DFT results

DFT-PBEsol gives the (010) surface of SrAu2SnSe4 (I222) (11.8 Å film) a conduction band minimum below the vacuum level of 4.29 eV. DFT-r2SCAN gives Y3Ni2Ir7 (No. 166) a N_4d(EF) of Y in states/(eV·Y atom) of 0.29, a N_3d(EF) of Ni in states/(eV·Ni atom) of 0.87 and a N_5d(EF) of Ir in states/(eV·Ir atom) of 0.96. r2SCAN+U predicts that Ni2CrTi3(PO4)6 (No. 146) has a ratio of bulk modulus to shear modulus of 2.23, a longitudinal sound velocity of 8.27 km/s, a transverse wave speed cT of 4.39 km/s, a Debye-averaged speed of sound of 4.90 km/s, a Debye temperature TD of 638 K and a κ_min of 1.8 W/mK. HSE06 + spin-orbit coupling predicts that holes in ZrSe5 (Cmcm) has a Seebeck coefficient S at T = 900 K and doping concentration 1e+18 cm⁻³ of -15 uV/K, a Seebeck coefficient S at T = 900 K and doping concentration 1e+19 cm⁻³ of 45 uV/K and a Seebeck coefficient S at T = 900 K and doping concentration 1e+20 cm⁻³ of 122 uV/K.